First-principles data

Rh6B3As (space group P21/m, no. 11) | r²SCAN | states at the Fermi level per eV per atom of its element (Rh 4d) 0.63 | states at the Fermi level per eV per atom of its element (B 2p) 0.070 | states at the Fermi level per eV per atom of its element (As 4s) 0.046 | states at the Fermi level per eV per atom of its element (As 4p) 0.24
Rb2InSb2 (space group C2/m) | r2SCAN+rVV10 | states at the Fermi level per eV per atom of its element (In 5s) 0.11 | states at the Fermi level per eV per atom of its element (In 5p) 0.15 | states at the Fermi level per eV per atom of its element (Sb 5s) 0.017 | states at the Fermi level per eV per atom of its element (Sb 5p) 0.50
La3Pt8Ga (space group R3m, no. 160) | r²SCAN | states at the Fermi level per eV per atom of its element (La 5d) 0.60 | states at the Fermi level per eV per atom of its element (La 4f) 0.082 | states at the Fermi level per eV per atom of its element (Pt 5d) 0.34 | states at the Fermi level per eV per atom of its element (Ga 4s) 0.070 | states at the Fermi level per eV per atom of its element (Ga 4p) 0.80
Cu6AuAl2 (space group P-1) | r²SCAN | states at the Fermi level per eV per atom of its element (Cu 3d) 0.090 | states at the Fermi level per eV per atom of its element (Au 5d) 0.083 | states at the Fermi level per eV per atom of its element (Al 3p) 0.39